Calculated properties

crystal  symmetry  method  result
Sc5Rh2Al4  Pbam  DFT (r2SCAN)  resistivity times mean free path along worst axis 34.9 ×10⁻¹⁶ Ω m²
Zr3Zn4  I4/mmm  DFT (r2SCAN)  resistivity times mean free path along worst axis 49.1 ×10⁻¹⁶ Ω m²
Pt2NbGe  Pmma  DFT (r2SCAN)  resistivity times mean free path along worst axis 18.3 ×10⁻¹⁶ Ω m²
Ca3Pt2Zn3  Pnma  DFT (r2SCAN)  resistivity times mean free path along worst axis 43.1 ×10⁻¹⁶ Ω m²
Ti6AgIn5  Cmmm  DFT (r2SCAN)  resistivity times mean free path along worst axis 81.7 ×10⁻¹⁶ Ω m²
Ba2Pt4AuIn3  P-4m2  DFT (r2SCAN)  resistivity times mean free path along worst axis 35.7 ×10⁻¹⁶ Ω m²
CoAuTe2  R-3m  DFT (r2SCAN)  resistivity times mean free path along worst axis 51.3 ×10⁻¹⁶ Ω m²; spin polarisation of current 40 %
Ni3Ir2Pt2  C2/m  DFT (r2SCAN)  resistivity times mean free path along worst axis 9.29 ×10⁻¹⁶ Ω m²; spin polarisation of current -7 %